Calculated properties

At the PBEsol level, As2PdPt2 (R-3m, rhombohedral) shows an average DOS within approximately ±0.2 eV of the Fermi level of 0.386 states/eV per atom, a Voigt–Reuss–Hill shear modulus of 36.98 GPa, a Hill Young's modulus EH of 103.0 GPa, an elastic stiffness coefficient c11 of 201.4 GPa, an elastic stiffness coefficient c12 of 140.6 GPa and an elastic stiffness coefficient c13 of 123.6 GPa.